Computed values

Compound & Symmetry & observed & Theory & Remark & Result \\
\hline
YBO3 & Cmcm & - & r²SCAN & - & E_above_hull 64 meV atom⁻¹; cohesive energy E_c 7.08 eV per atom; theoretical density 4.01 g/cm^3 \\
Tl2PrNdS4 & P2/m & - & r2SCAN+rVV10 & 4f levels left out & E_above_hull 0.0 meV atom⁻¹; theoretical density 6.12 g/cm^3; formation energy with SOC -1.638 eV per atom \\
K3H2At3 & P-1 & - & r2SCAN+rVV10 & - & E_above_hull 36 meV atom⁻¹; theoretical density 4.00 g/cm^3; formation energy with SOC -0.996 eV per atom \\
Cu2FeZr3S8 & R-3m & - & r²SCAN & - & E_above_hull 14 meV atom⁻¹; cohesive energy E_c 5.10 eV per atom; theoretical density 4.28 g/cm^3 \\
α-Zn3(PO4)2 & C2/c & density 3.83 g/cm³ (monoclinic) & r²SCAN & - & E_above_hull 0.0 meV atom⁻¹; cohesive energy E_c 4.74 eV per atom; theoretical density 3.83 g/cm^3 \\
SnF3 & P42/mcm & - & r²SCAN & - & E_above_hull 25 meV atom⁻¹; cohesive energy E_c 4.05 eV per atom; theoretical density 4.96 g/cm^3; formation energy with SOC -2.571 eV per atom \\
Rb2CdThS4 & P2/m & - & r2SCAN+rVV10 & - & E_above_hull 38 meV atom⁻¹; cohesive energy E_c 4.33 eV per atom; theoretical density 4.83 g/cm^3; formation energy with SOC -1.623 eV per atom \\
Cs2AgF3 & C2/c & - & r²SCAN & - & E_above_hull 50 meV atom⁻¹; cohesive energy E_c 3.41 eV per atom; theoretical density 4.85 g/cm^3 \\
ScInMo2O8 & P-3m1 & - & r2SCAN+U & - & E_above_hull 150 meV atom⁻¹; theoretical density 3.73 g/cm^3 \\
RbLi2F3 & I4/mmm & - & r²SCAN & - & E_above_hull 17 meV atom⁻¹; cohesive energy E_c 4.14 eV per atom; theoretical density 3.57 g/cm^3 \\
K2TlTaO4 & Fmm2 & - & r²SCAN & - & E_above_hull 93 meV atom⁻¹; cohesive energy E_c 5.06 eV per atom; theoretical density 5.08 g/cm^3; formation energy with SOC -2.155 eV per atom \\
Li4PdSbO6 & C2 & - & r²SCAN & - & E_above_hull 51 meV atom⁻¹; cohesive energy E_c 4.21 eV per atom; theoretical density 5.08 g/cm^3; formation energy with SOC -1.708 eV per atom \\
LuZnPO & R-3m & - & r²SCAN & - & E_above_hull 0.0 meV atom⁻¹; cohesive energy E_c 5.04 eV per atom; theoretical density 7.58 g/cm^3 \\
AlAs & - & cohesive energy 3.78 eV per atom (bulk 3D crystal), density 3.76 g/cm³ (cubic, 300 K) & r²SCAN & - & E_above_hull 0.0 meV atom⁻¹; cohesive energy E_c 3.86 eV per atom; theoretical density 3.70 g/cm^3 \\
Ca5ZnO6 & C2/m & - & r²SCAN & - & E_above_hull 58 meV atom⁻¹; cohesive energy E_c 5.31 eV per atom; theoretical density 3.83 g/cm^3 \\
Cu2RuO5 & C2/m & - & r²SCAN & - & E_above_hull 110 meV atom⁻¹; cohesive energy E_c 4.28 eV per atom; theoretical density 4.85 g/cm^3 \\
C16H12B2Mn2O6 & P21/c & - & r2SCAN+rVV10 & - & E_above_hull 437 meV atom⁻¹; cohesive energy E_c 5.24 eV per atom; theoretical density 1.78 g/cm^3 \\
LiAgPa2O6 & R3 & - & r²SCAN & - & E_above_hull 59 meV atom⁻¹; cohesive energy E_c 6.46 eV per atom; theoretical density 7.97 g/cm^3; formation energy with SOC -3.056 eV per atom \\
BaBe(AsO4)F & Cc & - & r²SCAN & - & E_above_hull 0.0 meV atom⁻¹; cohesive energy E_c 5.28 eV per atom; theoretical density 4.74 g/cm^3 \\
MgHfNi2Bi2 & I-42d & - & r²SCAN & - & E_above_hull 0.0 meV atom⁻¹; cohesive energy E_c 4.02 eV per atom; theoretical density 10.29 g/cm^3; formation energy with SOC -0.319 eV per atom \\
C6H12O2 & P-1 & - & r2SCAN+rVV10 & - & E_above_hull 97 meV atom⁻¹; cohesive energy E_c 4.35 eV per atom; theoretical density 1.19 g/cm^3 \\
Cs3Na2CeBr9 & P-3m1 & - & r2SCAN+rVV10 & - & E_above_hull 41 meV atom⁻¹; cohesive energy E_c 3.39 eV per atom; theoretical density 4.00 g/cm^3 \\
RbVO2(IO3)2 & P-1 & - & r²SCAN & - & E_above_hull 0.0 meV atom⁻¹; cohesive energy E_c 3.78 eV per atom; theoretical density 4.37 g/cm^3; formation energy with SOC -1.212 eV per atom \\
half-Heusler TiIrAs & F-43m & - & r²SCAN & - & E_above_hull 0.0 meV atom⁻¹; cohesive energy E_c 5.86 eV per atom; theoretical density 10.18 g/cm^3; formation energy with SOC -0.956 eV per atom \\